Formula & Space group & Case & Functional & Remark & Result \\
\hline
Pb-doped Au5Zn8 (Pb on 5/16 Zn sites) & - & - & r²SCAN & it fails the test of stability & excess volume relative to the pure elements 4.82 %; ΔHf -0.0862 eV/atom; decomposition energy (compound minus competing phases) 0.0888 eV/atom \\
B2 Ga1 Rh5 Sc2 & P4/mbm & - & r²SCAN & - & E_above_hull 0.0 meV atom⁻¹; cohesive energy 6.01 eV atom⁻¹; electronic density of states at the Fermi level N(EF) 0.25 per eV per atom; bare Sommerfeld coefficient 5.8 mJ/(mol K²); mass per unit volume 8.81 g/cm3 \\
As2 Ni1 Pd1 Y2 & Pmc21 & ε_[010] = -0.8%, uniaxial & PBEsol+DMFT & - & coefficient of the T-linear term in the electronic heat capacity 4.458 mJ/(mol K²) \\
YIr2P2 & P4/nmm & - & r²SCAN & - & E_above_hull 54 meV atom⁻¹; cohesive energy 6.13 eV atom⁻¹; electronic density of states at the Fermi level N(EF) 0.31 per eV per atom; bare Sommerfeld coefficient 3.70 mJ/(mol K²); mass per unit volume 11.08 g/cm3; formation energy with SOC -1.083 eV atom⁻¹ \\